{"formula": "superfluorous phase B (Mg₁₀Si₃O₁₄F₄)", "xc": "G0W0@r2SCAN", "calculated direct–fundamental quasiparticle gap difference (G₀W₀, electron–hole interaction neglected) [eV]": 0.01}